Calculated properties

Task: estimate the GGA-PBEsol result for AuAgGe4P4 (No. 13).
Answer: unit-cell volume (20 atoms) 378.9 Å³

Task: estimate the HSE result for Al3BAs4 (No. 160).
Answer: unit-cell volume (hexagonal axes, Z = 3) 494.0 Å³ and volume per atom 20.58 Å³

Task: estimate the GGA-PBEsol result for Al2B2AsP3 (Pm).
Answer: unit-cell volume 129.0 Å³ and number of formula units Z 1

Q: What does GGA-PBEsol give for Y3Ge7 (No. 65)?
A: The unit cell volume is 398.4 Å³, the number of atoms in the cell is 20 and the volume per atom is 19.92 Å³.